1. Na3Ca(CO3)(PO4) (P2_1/m): r2SCAN unit cell volume (26 atoms) 325.3 Å³